DFT results

According to BEEF-vdW, indium bismuthide (P4/nmm) has a volume of the conventional unit cell of 129.6 Å³ and a number of atoms in the cell of 4. At the r²SCAN-L level, C15 Cr₂Ti shows a volume of the unit cell of 316.1 Å³, a number of formula units Z of 8 and a volume per atom of 13.17 Å³. According to r2SCAN, scheelite-type erbium orthovanadate has a unit-cell volume of 275.5 Å³ and a number of atoms in the cell of 24. At the rSCAN level, chalcopyrite silver aluminum sulfide shows a conventional cell volume of 337.4 Å³ and a number of atoms in the cell of 16. At the r²SCAN+rVV10 level, Ru₄W (I4/m) shows a volume of the conventional unit cell of 139.2 Å³, a number of atoms in the cell of 10 and a volume per atom of 13.92 Å³. At the BLYP level, zirconia (Pca2₁) shows a unit cell volume (12 atoms) of 144.9 Å³ and a volume per atom of 12.07 Å³. According to HSE06, NbMg₂N₃ (C2/c) has a volume of the conventional unit cell (Z = 4) of 292.3 Å³. According to EAM (force field), Ti2PtPd (Cmmm) has a conventional cell volume of 130.6 Å³ and a number of formula units Z of 2. At the HSE06 level, Mo₅Ta₂ (I4/mmm) shows a unit cell volume (14 atoms) of 225.3 Å³ and a volume per atom of 16.10 Å³. At the MACE-MPA-0 (machine-learned potential) level, SnSi₂ (I4/mmm) shows a unit cell volume (6 atoms) of 119.0 Å³ and a volume per atom of 19.83 Å³. According to r2SCAN, Ni₉Fe₂Ti (P4/mmm) has a volume of the conventional unit cell of 132.6 Å³ and a number of atoms in the cell of 12. According to PBEsol, Zr₃La (Cmmm) has a volume of the conventional unit cell (8 atoms) of 193.1 Å³ and a volume per atom of 24.13 Å³. According to PBE, GaScO₃ (I4/mcm) has a unit cell volume (20 atoms) of 213.3 Å³ and a volume per atom of 10.66 Å³. According to r2SCAN, YLi (Cmmm) has a unit cell volume (4 atoms) of 104.8 Å³. At the MACE-MPA-0 (machine-learned potential) level, NbTa₂Sb (Ama2) shows a unit cell volume of 297.4 Å³ and a number of atoms in the cell of 16. According to PBE+U, In₇EuRb₂ (Cmcm) has a cell volume V of 1292 Å³, a number of atoms in the cell of 40 and a volume per atom of 32.30 Å³. At the PBEsol level, Cu2NiSn (Amm2) shows a unit cell volume (16 atoms) of 212.7 Å³. According to PET-OMAD-S (machine-learned potential), AlMo₄Ti₅ (P4/mmm) has a unit-cell volume (Z = 1) of 154.5 Å³. At the PBE+U level, InCo₃SmEu₂ (Cmcm) shows a conventional cell volume (28 atoms) of 641.2 Å³. According to r2SCAN, Rh₂Sc₃Si₃ (Cmcm) has a unit cell volume (Z = 4) of 533.4 Å³. According to PBEsol, Na₆AsPS₈ (P-4) has a unit cell volume (Z = 1) of 338.1 Å³. At the MS-PBEl level, RbKS (Pnma) shows a volume of the conventional unit cell (12 atoms) of 417.1 Å³ and a volume per atom of 34.76 Å³. At the WC level, Zn₂RhCa (R3m) shows a conventional cell volume (hexagonal axes) of 238.1 Å³ and a number of formula units Z of 3. According to MACE-MPA-0 (machine-learned potential), ZrHfN2 (P4/mmm) has a unit cell volume of 47.76 Å³ and a number of formula units Z of 1. According to r2SCAN, HfNbBe2B2 (P63/mmc) has a cell volume of 127.3 Å³ and a number of formula units Z of 2. According to EAM (force field), AgNiCoAl (Pmmm) (remark: doubtful: it relaxed to a cell whose proportions differ from the given one's by over 8%) has a unit cell volume (4 atoms) of 57.05 Å³ and a volume per atom of 14.26 Å³. According to LDA, AlB₂N₂P (I-4m2) has a conventional cell volume of 109.4 Å³, a number of formula units Z of 2 and a volume per atom of 9.114 Å³. At the PBEsol level, Y2TaVO8 (I-4m2) shows a unit-cell volume (Z = 2) of 331.5 Å³. At the PBE level, tellurium trioxide (Fddd) shows a unit cell volume (Z = 16) of 951.7 Å³ and a volume per atom of 14.87 Å³. According to r2SCAN, GaScBi₂O₆ (P2₁/c) has a cell volume (Z = 2) of 246.8 Å³. At the PET-MAD-S 1.6 (machine-learned potential) level, Si₅CGe₄ (I-4) shows a volume of the unit cell (Z = 2) of 369.3 Å³. According to r2SCAN, Hg₃Rb₂Cl₄ (I4/mmm) has a unit cell volume (18 atoms) of 603.0 Å³ and a volume per atom of 33.50 Å³.